[HSE06 hybrid DFT] HfZrO4 (Pc), Si on Hf's site next to Sr on Hf's site, an ordered alloy (remark: the host may rearrange around Si_Hf–Sr_Hf(0); shallow levels aren't counted): highest charge state in which the defect is stable = 0 e
[HSE06 hybrid DFT] 4H-SiC (P63mc), C on Si's site next to Sc on Si's site (remark: shallow levels aren't counted): highest charge state in which the defect is stable = 1 e, lowest stable charge state q_min = -1 e
[HSE06 hybrid DFT] B4 ZnO, Cu-Zn pair (Cu_Zn–Zn_i) (remark: Cu_Zn–Zn_i(+2) has rearranged away from the named sites; shallow levels aren't counted): highest charge state in which the defect is stable = 2 e